| crystal | space group | system | theory | remark | result | measured |
|---|---|---|---|---|---|---|
| In2CS | I-42d | +3% axial strain in the [110] direction | r2SCAN meta-GGA | - | absorption edge at α = 10 μm⁻¹ 2.483 eV; reflectance at 589 nm 26.35 %; index of refraction at 589 nm 3.074; 589 nm extinction coefficient 0.314; index of refraction at 193 nm 1.882; 193 nm extinction coefficient 1.973 | - |
| Zn2Cd2SSe2Te | Amm2 | - | B1WC | - | absorption edge at α = 10 μm⁻¹ 3.225 eV; reflectance at 589 nm 20.48 %; index of refraction at 589 nm 2.644; 589 nm extinction coefficient 0.147; index of refraction at 193 nm 2.061; 193 nm extinction coefficient 2.148 | - |
| K3SF | Pm-3m | - | GW (G₀W₀@r²SCAN) | - | absorption edge at α = 10 μm⁻¹ 5.210 eV; reflectance at 589 nm 6.842 %; index of refraction at 589 nm 1.708; 589 nm extinction coefficient 0.000; index of refraction at 193 nm 2.228; 193 nm extinction coefficient 0.619 | - |
| ZnCdSe2 | Pmn21 | - | AM05 | - | absorption edge at α = 10 μm⁻¹ 2.526 eV; index of refraction at 193 nm 2.101; 193 nm extinction coefficient 1.908 | - |
| ZrSnSi2O8 | I-4 | (001) in-plane biaxial strain of +3%, no out-of-plane cell relaxation | r2SCAN meta-GGA | - | absorption edge at α = 10 μm⁻¹ 3.795 eV; reflectance at 589 nm 12.86 %; index of refraction at 589 nm 2.118; 589 nm extinction coefficient 0.000; index of refraction at 193 nm 2.407; 193 nm extinction coefficient 0.567 | - |
| YbI2 | Pnnm | applied [001]–[100] shear of +3.6% | EV93 | - | absorption edge at α = 10 μm⁻¹ 5.044 eV; reflectance at 589 nm 11.30 %; index of refraction at 589 nm 2.013; 589 nm extinction coefficient 0.000; index of refraction at 193 nm 2.393; 193 nm extinction coefficient 1.603 | - |
| thortveitite (Sc2Si2O7) | C2/m | at 10 GPa | r2SCAN meta-GGA | - | absorption edge at α = 10 μm⁻¹ 5.941 eV; reflectance at 589 nm 8.795 %; index of refraction at 589 nm 1.843; 589 nm extinction coefficient 0.000; index of refraction at 193 nm 2.379; 193 nm extinction coefficient 0.382 | Sc2Si2O7 (C2/m) at ambient pressure: refractive index 1.754 (at 589 nm, least principal value) |
| SrBF5 | Pmn21 | - | HSE06 hybrid DFT | - | absorption edge at α = 10 μm⁻¹ 10.77 eV; reflectance at 589 nm 2.916 %; index of refraction at 589 nm 1.412; 589 nm extinction coefficient 0.000; index of refraction at 193 nm 1.464; 193 nm extinction coefficient 0.000 | - |
| K2Li4SbAs | Pmm2 | under biaxial strain of +0.75% in the (001) plane | DD-r²SCANH | - | absorption edge at α = 10 μm⁻¹ 3.034 eV; reflectance at 589 nm 19.97 %; index of refraction at 589 nm 2.615; 589 nm extinction coefficient 0.043; index of refraction at 193 nm 1.067; 193 nm extinction coefficient 1.869 | - |
| AgNaIn2Te4 | I-42m | lattice parameters set to AgCuIn2Te4 values | DFT (PBEsol) | - | absorption edge at α = 10 μm⁻¹ 1.539 eV; reflectance at 589 nm 27.80 %; index of refraction at 589 nm 3.056; 589 nm extinction coefficient 0.691; index of refraction at 193 nm 1.379; 193 nm extinction coefficient 2.206 | - |
| Cu2ZnSiSe4 | Pmn21 | P = 2 GPa | DFT (PBEsol) | - | absorption edge at α = 10 μm⁻¹ 2.280 eV; reflectance at 589 nm 31.72 %; index of refraction at 589 nm 3.546; 589 nm extinction coefficient 0.326; index of refraction at 193 nm 2.013; 193 nm extinction coefficient 2.191 | - |
| BaHfSe3 | Amm2 | - | r2SCAN meta-GGA | - | absorption edge at α = 10 μm⁻¹ 1.689 eV; reflectance at 589 nm 33.22 %; index of refraction at 589 nm 3.486; 589 nm extinction coefficient 0.871; index of refraction at 193 nm 2.294; 193 nm extinction coefficient 1.634 | - |
| TlAgMnSnCl6 | R3 | lattice parameters set to TlAgMnSnBr6 values | HSE06 hybrid DFT | doubtful: the result may have an error that comes from the set-up or the analysis | absorption edge at α = 10 μm⁻¹ 4.353 eV | - |
| K2Au2TiSe4 | C222 | - | DFT (PBEsol) | - | absorption edge at α = 10 μm⁻¹ 1.724 eV; reflectance at 589 nm 34.29 %; index of refraction at 589 nm 3.492; 589 nm extinction coefficient 1.040; index of refraction at 193 nm 1.972; 193 nm extinction coefficient 1.493 | - |
| Ag4SiGeS6 | Cm | - | r2SCAN meta-GGA | - | absorption edge at α = 10 μm⁻¹ 2.141 eV; reflectance at 589 nm 26.35 %; index of refraction at 589 nm 3.046; 589 nm extinction coefficient 0.417; index of refraction at 193 nm 2.162; 193 nm extinction coefficient 1.406 | - |
| ZnInAsSe | R3m | (0001) in-plane biaxial strain of +4.5%, no out-of-plane cell relaxation | r2SCAN meta-GGA | - | absorption edge at α = 10 μm⁻¹ 1.863 eV; reflectance at 589 nm 30.52 %; index of refraction at 589 nm 3.367; 589 nm extinction coefficient 0.561; index of refraction at 193 nm 1.664; 193 nm extinction coefficient 2.041 | - |